First-principles data

Formula & Method & Remark & Result \\
\hline
ZnSe(110) covered by Sn & r2SCAN with HSE06 band edges & this method failed a lab check: a barrier's change between two contacts on one III–V crystal; this method failed a lab check: a barrier's change between two nitrides or other such compounds on Si or Ge & Schottky barrier Φ_n 0.778 eV; Schottky barrier Φ_p 1.51 eV \\
hexagonal Cr2AlC(0001) contact to rock-salt KF(100) & r2SCAN+rVV10 with HSE06 band edges & this method failed a lab check: a barrier's change between two metals on one substrate & Schottky barrier Φ_n 3.30 eV; Schottky barrier Φ_p 5.10 eV \\
Ir(001) on YVO4(100) (zircon structure) & r2SCAN+rVV10 with HSE06 band edges & - & Schottky barrier Φ_n 0.81 eV \\
InGaAs2(110) covered by HfC & r2SCAN with HSE06 band edges & this method failed a lab check: a barrier's change between two contacts on one III–V crystal; this method failed a lab check: a barrier's change between two nitrides or other such compounds on Si or Ge & Schottky barrier Φ_n -0.255 eV; Schottky barrier Φ_p 0.774 eV \\